First-principles data

compound & space group & method & remark & result \\
\hline
Pr5Th3N8 & R-3m & r²SCAN & - & cell volume V (hexagonal axes) 842.4 Å³; number of formula units Z 3; volume per atom 17.55 Å³ \\
Ca3AgIn2 & P4/mmm & LAK & - & cell volume V 172.4 Å³; number of formula units Z 1 \\
Hf4SnPN2 & P-6m2 & MACE-MPA-0 (machine-learned potential) & - & cell volume V 125.8 Å³; number of formula units Z 1; volume per atom 15.73 Å³ \\
Ti3WCo2Ge3 & Amm2 & HISS & - & cell volume V (Z = 2) 249.9 Å³; volume per atom 13.88 Å³ \\
TaCo4 & I4/m & r²SCAN & - & cell volume V 121.6 Å³; number of formula units Z 2; volume per atom 12.16 Å³ \\
KSnFBr2 & P21/m & HSE06+D3 & - & cell volume V 282.4 Å³; number of atoms in the cell 10 \\
Al2SiO5 & Cmcm & r²SCAN & - & cell volume V (32 atoms) 294.4 Å³ \\
Ti2SnGeO8 & Immm & r²SCAN & - & cell volume V 253.6 Å³; number of atoms in the cell 24 \\
Ti2InC & P63/mmc & PET-OMat-S (machine-learned potential) & - & cell volume V (Z = 2) 121.7 Å³; volume per atom 15.21 Å³ \\
NiPtSb2 & P-3m1 & GGA-PBEsol & - & cell volume V 74.72 Å³; number of formula units Z 1 \\
HfZrTi6Si8 & Cmmm & PET-OMat-S (machine-learned potential) & - & cell volume V (32 atoms) 496.3 Å³; volume per atom 15.51 Å³ \\
Y3Sn6N11 & P4bm & GGA-PBEsol & - & cell volume V 638.7 Å³; number of atoms in the cell 40; volume per atom 15.97 Å³ \\
Li3SbS3 & R3c & GGA-PBE & - & cell volume V (hexagonal axes, Z = 6) 845.9 Å³ \\
Ti4Co3Cu & Pmmm & r2SCAN+rVV10 & doubtful & cell volume V (Z = 1) 107.9 Å³ \\
SrPd2In & P63/mmc & r²SCAN & - & cell volume V (Z = 2) 189.8 Å³ \\
Ag6Au5 & C2/m & r2SCAN+rVV10 & - & cell volume V 389.6 Å³; number of formula units Z 2; volume per atom 17.71 Å³ \\
Ba2ScNbO6 & P4/mmm & SevenNet-l3i5 (machine-learned potential) & - & cell volume V 145.7 Å³; number of formula units Z 1 \\
Ba2BeH6 & P3m1 & r²SCAN & - & cell volume V 142.7 Å³; number of formula units Z 1 \\
Ni4LiSb & C2/m & r2SCAN+rVV10 & - & cell volume V 142.7 Å³; number of atoms in the cell 12 \\
La2Co2Pb & R-3m & GGA-PBEsol & - & cell volume V (hexagonal axes, Z = 3) 429.2 Å³; volume per atom 28.61 Å³ \\
TaTiNb16 & C2/m & GGA-PBEsol & - & cell volume V 626.8 Å³; number of atoms in the cell 36; volume per atom 17.41 Å³ \\
Sc2O3 & Pna21 & rigid-ion Morse (force field) & - & cell volume V (40 atoms) 502.1 Å³; volume per atom 12.55 Å³ \\
Pb2ZrTaO6 & P4/mmm & GGA-PBEsol & - & cell volume V 137.3 Å³; number of atoms in the cell 10 \\
L10 FePt & - & r2SCAN-L & - & cell volume V (Z = 1) 28.06 Å³ \\